r²SCAN gives Ag1 Pt4 Sn3 Sr2 (P-4m2, tetragonal) an intensity reflection coefficient at 450 nm of 46 %, an intensity reflection coefficient at 550 nm of 52 %, an intensity reflection coefficient at 633 nm of 56 % and an intensity reflection coefficient at 650 nm of 58 %.

r²SCAN gives N1 Sc2 Zn1 Zr1 (P4/mmm, tetragonal) an intensity reflection coefficient at 450 nm of 56 %, an intensity reflection coefficient at 550 nm of 54 %, an intensity reflection coefficient at 633 nm of 45 % and an intensity reflection coefficient at 650 nm of 44 %.

r²SCAN gives As2 Au1 Sb1 (R3m, rhombohedral) an intensity reflection coefficient at 450 nm of 87 %, an intensity reflection coefficient at 550 nm of 87 %, an intensity reflection coefficient at 633 nm of 88 % and an intensity reflection coefficient at 650 nm of 88 %.

r²SCAN gives Mg2Pt9In (P4/mmm) an intensity reflection coefficient at 450 nm of 63 %, an intensity reflection coefficient at 550 nm of 69 %, an intensity reflection coefficient at 633 nm of 60 % and an intensity reflection coefficient at 650 nm of 59 %.

r²SCAN predicts that Fe1 Ir2 Rh1 (I4/mmm, tetragonal) has an intensity reflection coefficient at 450 nm of 73 %, an intensity reflection coefficient at 550 nm of 71 %, an intensity reflection coefficient at 633 nm of 70 % and an intensity reflection coefficient at 650 nm of 70 %.

r²SCAN predicts that Ta2Pd9Zn (P4/mmm) has an intensity reflection coefficient at 450 nm of 61 %, an intensity reflection coefficient at 550 nm of 65 %, an intensity reflection coefficient at 633 nm of 61 % and an intensity reflection coefficient at 650 nm of 60 %.

r²SCAN gives Mo2MnB2 (Immm) an intensity reflection coefficient at 450 nm of 52 %, an intensity reflection coefficient at 550 nm of 54 %, an intensity reflection coefficient at 633 nm of 58 % and an intensity reflection coefficient at 650 nm of 58 %.

r²SCAN predicts that F1 La4 N3 (Cmmm, orthorhombic) has an intensity reflection coefficient at 450 nm of 14 %, an intensity reflection coefficient at 550 nm of 10 %, an intensity reflection coefficient at 633 nm of 10 % and an intensity reflection coefficient at 650 nm of 14 %.

r²SCAN predicts that Ag2 Mg1 Sr5 (I4/mcm, tetragonal) has an intensity reflection coefficient at 450 nm of 63 %, an intensity reflection coefficient at 550 nm of 73 %, an intensity reflection coefficient at 633 nm of 74 % and an intensity reflection coefficient at 650 nm of 73 %.

r²SCAN gives Ge4 Ru1 Zn1 (I4/mcm, tetragonal) an intensity reflection coefficient at 450 nm of 57 %, an intensity reflection coefficient at 550 nm of 56 %, an intensity reflection coefficient at 633 nm of 58 % and an intensity reflection coefficient at 650 nm of 59 %.

r²SCAN gives Pd2 Ti2 Zn3 (C2/m, monoclinic) an intensity reflection coefficient at 450 nm of 42 %, an intensity reflection coefficient at 550 nm of 54 %, an intensity reflection coefficient at 633 nm of 57 % and an intensity reflection coefficient at 650 nm of 57 %.

r²SCAN gives Ga1 Hf2 V3 (R-3m, rhombohedral) an intensity reflection coefficient at 450 nm of 51 %, an intensity reflection coefficient at 550 nm of 52 %, an intensity reflection coefficient at 633 nm of 56 % and an intensity reflection coefficient at 650 nm of 56 %.

r2SCAN+rVV10 gives As1 Cu1 Se3 Tl1 (P2<sub>1</sub>/m, monoclinic) an intensity reflection coefficient at 450 nm of 50 %, an intensity reflection coefficient at 550 nm of 46 %, an intensity reflection coefficient at 633 nm of 43 % and an intensity reflection coefficient at 650 nm of 42 %.

r²SCAN predicts that O6 Ra2 Sb1 Tl1 (Fm-3m, cubic) has an intensity reflection coefficient at 450 nm of 14 %, an intensity reflection coefficient at 550 nm of 14 %, an intensity reflection coefficient at 633 nm of 15 % and an intensity reflection coefficient at 650 nm of 15 %.

r²SCAN predicts that As4 Se1 Sn5 (C2/m, monoclinic) has an intensity reflection coefficient at 450 nm of 71 %, an intensity reflection coefficient at 550 nm of 72 %, an intensity reflection coefficient at 633 nm of 67 % and an intensity reflection coefficient at 650 nm of 65 %.

r²SCAN gives ScAuIn (P-62c) an intensity reflection coefficient at 450 nm of 44 %, an intensity reflection coefficient at 550 nm of 57 %, an intensity reflection coefficient at 633 nm of 57 % and an intensity reflection coefficient at 650 nm of 56 %.